[r2SCAN] rhombohedral Li6Ni7 (space group R-3m): bulk modulus = 76 GPa